DFT results

## As1 K3 Nb2 Se11 (No. 9)
vdW-DF3-opt2 results
calculated minimum vertical gap between the valence and conduction bands: 1.13 eV

## AlRhO₃ (aluminum rhodium oxide) (No. 194)
r2SCAN results
B_0: 242 GPa

## Co8RuS8 (Fm-3m)
r2SCAN results
electronic density of states at the Fermi level N(E_F): 0.33 per eV per atom

## K₃P(0001) covered by cubic ZrO₂(111)
r²SCAN+rVV10 results
work of separation per unit area: 0.365 J m-2
minimum atom–atom distance between film and substrate: 2.74 Å
interface dipole potential step ΔV: 1.11 eV

## intermetallic Y₂AuZn₄Al₃ (No. 115)
r2SCAN results
unscreened plasma frequency: 5.16 eV
rms band velocity at the Fermi level: 7.25 ×10⁵ m/s
ρ_0λ product: 14.2 ×10⁻¹⁶ Ω m²
minimum unscreened plasma frequency: 4.94 eV
max. plasma freq.: 5.27 eV
best-axis ρλ: 13.6 ×10⁻¹⁶ Ω m²

## intermetallic Ir₆CdAl₅ (No. 65)
r2SCAN results
enthalpy of formation: -0.83 eV atom⁻¹

## AlY (Pm-3m), (110) surface, 7.6 Å film
PBEsol results
γ_surf: 1.32 J m-2

## intermetallic CoPd, (101̄0)-cut slab, about 9 Å thick ({211} on the underlying cubic axes), with Cu for the outermost Pd
PBEsol results
average nearest-neighbour interatomic distance: 2.460 Å
thickness d from the bottommost to the topmost atom: 8.210 Å
d_NN between a substituted site and the rest of the film: 2.511 Å

## intermetallic Ta₄NbW (No. 123)
PBEsol + SOC results
bulk resistivity at room temperature: 15.0 uOhm cm

## monolayer GaTe on TiTe2
r²SCAN+rVV10 with HSE06 band edges results
remark: this method failed a lab check: a barrier's change between two contacts, against spectra
Schottky barrier to the conduction band: 1.31 eV
Schottky barrier to the valence band: 0.810 eV

## Na₆NpO₆ (sodium neptunium oxide) (No. 148)
r2SCAN results
hull distance: 0.0 meV atom⁻¹
atomization energy per atom: 4.35 eV atom⁻¹
ρ_calc: 4.35 g/cc
formation energy with SOC: -2.228 eV atom⁻¹

## intermetallic TaNiZn (No. 189)
r2SCAN results
interband ε_2 at 3 eV: 22
interband ε_2 at 5 eV: 9.5

## scheelite-type BaMoO4 (I41/a), interstitial Ba
r²SCAN with HSE06 band edges results
remark: further charges may be stable
number of singly occupied orbitals in the +2 charge state: 0.00
number of singly occupied orbitals in the +1 charge state: 1
number of singly occupied orbitals in the 0 charge state: 0.00

## C1 Se1 Ti2 (No. 160)
r2SCAN results
mean atoms-in-molecules (AIM) charge on Ti: 1.59 e
mean atoms-in-molecules (AIM) charge on C: -2.04 e
mean atoms-in-molecules (AIM) charge on Se: -1.14 e

## intermetallic La₂GaAl₃ (No. 25)
r2SCAN results
C44: 52.6 GPa
C55: 58.7 GPa
C66: 53.2 GPa

## NaInHfF6 (P312), +2% biaxial strain in the (10-10) plane
PET-MAD-S 1.6 (machine-learned potential) results
volume: 18.7 Å³ per atom

## Ni3B (Pnma)
HSE06+D3 results
enthalpy of formation: -0.20 eV atom⁻¹
experimental value: formation enthalpy -88.9 kJ/mol (orthorhombic, 298 K)

## MgSc₅N₆ (magnesium scandium nitride) (No. 12)
r2SCAN results
B_0: 198 GPa

## C₁₂H₈CuN₂O₄ (No. 15)
r²SCAN+rVV10 results
average atomic basin volume of nitrogen from Bader analysis: 12.2 Å^3
average atomic basin volume of hydrogen from Bader analysis: 5.7 Å^3
average atomic basin volume of copper from Bader analysis: 11.2 Å^3
average atomic basin volume of carbon from Bader analysis: 9.0 Å^3
average atomic basin volume of oxygen from Bader analysis: 16.4 Å^3

## Mn₃CrSe₆ (manganese chromium selenide) (No. 148)
r2SCAN results
enthalpy of formation: -0.76 eV atom⁻¹

## intermetallic Y₂PdSn₃ (No. 8), 119Sn nuclear gamma resonance (NGR) spectrum
r2SCAN results
average isomer shift relative to CaSnO₃ or SnO₂: 1.95 mm/s

## SrCaW₂O₈ (strontium calcium tungsten oxide) (No. 119)
r2SCAN results
volume: 16.0 Å³ per atom

## TiSnAs (titanium tin arsenide) (No. 129)
r2SCAN results
normalized first moment of the occupied As 4s projected density of states about E_F: -11.50 eV
As 4p electron count per atom (filled states): 3.8
normalized first moment of the occupied As 4p projected density of states about E_F: -3.48 eV

## Ge2 Se1 Sn1 Te2 (No. 164), +1% biaxial strain in the (11-20) plane
PBEsol results
near-Fermi-level density of states (DOS, window half-width ≈ 0.2 eV): 0.034 states/eV per atom
strain energy: 1.726 meV atom⁻¹
direction-averaged in-plane stress σ_ip (positive for tension): 1.132 GPa